Simulation summary

formula & space group & theory & result \\
\hline
Ga1 Mg1 Ni1 Sr1 & #160 & DFT (r2SCAN) & electrons per atom (filled shells, Ni 3d) 9.0; band centre from the Fermi level (filled shells, Ni 3d) -1.61 eV; electrons per atom (filled shells, Ga 4s) 1.6; band centre from the Fermi level (filled shells, Ga 4s) -6.53 eV; electrons per atom (filled shells, Ga 4p) 3.2; band centre from the Fermi level (filled shells, Ga 4p) -2.30 eV \\
Bi2 Mg1 O4 & #12 & DFT (r2SCAN) & electrons per atom (filled shells, Bi 6s) 1.7; band centre from the valence band top (filled shells, Bi 6s) -8.23 eV; electrons per atom (filled shells, Bi 6p) 1.5; band centre from the valence band top (filled shells, Bi 6p) -3.30 eV; electrons per atom (filled shells, O 2p) 5.1; band centre from the valence band top (filled shells, O 2p) -2.27 eV \\
TaCrNi & Amm2 & DFT (r2SCAN) & electrons per atom (filled shells, Ta 5d) 4.0; band centre from the Fermi level (filled shells, Ta 5d) -2.41 eV; electrons per atom (filled shells, Cr 3d) 5.1; band centre from the Fermi level (filled shells, Cr 3d) -2.17 eV; electrons per atom (filled shells, Ni 3d) 8.7; band centre from the Fermi level (filled shells, Ni 3d) -2.56 eV \\
C$_8$H$_7$EuO$_9$S & #2 & r²SCAN+rVV10 & electrons per atom (filled shells, C 2p) 2.6; band centre from the valence band top (filled shells, C 2p) -4.53 eV; electrons per atom (filled shells, O 2p) 4.8; band centre from the valence band top (filled shells, O 2p) -3.03 eV; electrons per atom (filled shells, S 3p) 1.5; band centre from the valence band top (filled shells, S 3p) -6.59 eV \\
Ge1 O6 Ru1 Tl1 & #149 & DFT (r2SCAN) & electrons per atom (filled shells, Ge 4p) 0.9; band centre from the valence band top (filled shells, Ge 4p) -5.07 eV; electrons per atom (filled shells, Ru 4d) 5.5; band centre from the valence band top (filled shells, Ru 4d) -4.04 eV; electrons per atom (filled shells, O 2p) 4.9; band centre from the valence band top (filled shells, O 2p) -3.23 eV \\
Ag3 Ga6 Zn2 & #166 & DFT (r2SCAN) & electrons per atom (filled shells, Ag 4d) 9.8; band centre from the Fermi level (filled shells, Ag 4d) -5.27 eV; electrons per atom (filled shells, Zn 3d) 9.9; band centre from the Fermi level (filled shells, Zn 3d) -7.92 eV; electrons per atom (filled shells, Ga 4s) 1.3; band centre from the Fermi level (filled shells, Ga 4s) -5.95 eV \\
Cd2 Cl9 Cs3 Ge1 & #164 & r²SCAN+rVV10 & electrons per atom (filled shells, Ge 4p) 1.5; electrons per atom (filled shells, Cl 3p) 5.7; band centre from the valence band top (filled shells, Cl 3p) -2.48 eV \\
O1 Sc4 Sn1 Zn1 & #63 & DFT (r2SCAN) & electrons per atom (filled shells, Sc 3d) 1.9; band centre from the Fermi level (filled shells, Sc 3d) -1.96 eV; electrons per atom (filled shells, Zn 3d) 9.9; band centre from the Fermi level (filled shells, Zn 3d) -7.00 eV; electrons per atom (filled shells, Sn 5s) 1.4; band centre from the Fermi level (filled shells, Sn 5s) -8.00 eV \\